Simulation summary

crystal, space group, theory, states at the Fermi level per eV per atom of its element (Pd 4d), states at the Fermi level per eV per atom of its element (Pt 5d), states at the Fermi level per eV per atom of its element (Bi 6s), states at the Fermi level per eV per atom of its element (Bi 6p)
tetragonal Bi3Pd12Pt, "P4/mmm, No. 123", DFT-r2SCAN, 0.28, 0.96, 0.026, 0.24